Simulation summary

* 3R-WSe2 (R3m): r2SCAN + spin-orbit coupling (remark: The undoped crystal's own electrons and holes change the coefficient by 10 μV/K or more up to 10¹⁸ per cm³ at 900 K, and the second set's often at heavier doping and lower temperature too. Those values hang on the gap, and on giving electrons and holes the same relaxation time. r2SCAN usually makes a gap too narrow. HSE06 gives these bands a gap of 1.36 eV) intrinsic a-axis conductivity normalised by the relaxation time τ at 600 K 0.00032 ×10¹⁸ per Ω m s, intrinsic a-axis conductivity normalised by the relaxation time τ at 900 K 0.019 ×10¹⁸ per Ω m s, relaxation-time-normalized electrical conductivity of the undoped crystal parallel to the c axis at 600 K 0.00027 ×10¹⁸ per Ω m s, relaxation-time-normalized electrical conductivity of the undoped crystal parallel to the c axis at 900 K 0.014 ×10¹⁸ per Ω m s
* SrBiO3 (C2/m): r2SCAN + spin-orbit coupling (remark: The undoped crystal's own electrons and holes change the coefficient by 10 μV/K or more up to 10¹⁸ per cm³ at 600 K and up to 10¹⁹ at 900 K, and the second set's often at heavier doping and lower temperature too. Those values, of which some even have their sign reversed, hang on the gap, and on giving electrons and holes the same relaxation time. r2SCAN usually makes a gap too narrow. HSE06 gives these bands a gap of 0.97 eV) electrical conductivity per relaxation time σ/τ of the undoped material at 300 K 7.6e-05 ×10¹⁸ per Ω m s, electrical conductivity per relaxation time σ/τ of the undoped material at 600 K 0.044 ×10¹⁸ per Ω m s, electrical conductivity per relaxation time σ/τ of the undoped material at 900 K 0.46 ×10¹⁸ per Ω m s
* Au3RbSe2 (P-3m1): r2SCAN + spin-orbit coupling electrical conductivity per relaxation time σ/τ of the undoped material at 900 K 0.0014 ×10¹⁸ per Ω m s
* Ag3P7Sn (P2_1/m): HSE06 + spin-orbit coupling largest principal value of the undoped σ/τ tensor at 600 K 0.00027 ×10¹⁸ per Ω m s, largest principal value of the undoped σ/τ tensor at 900 K 0.017 ×10¹⁸ per Ω m s, σ/τ (no doping, second principal direction, T = 600 K) 0.00021 ×10¹⁸ per Ω m s, σ/τ (no doping, second principal direction, T = 900 K) 0.013 ×10¹⁸ per Ω m s, undoped conductivity-to-relaxation-time ratio in the third most conductive principal direction at 600 K 0.00011 ×10¹⁸ per Ω m s, undoped conductivity-to-relaxation-time ratio in the third most conductive principal direction at 900 K 0.0078 ×10¹⁸ per Ω m s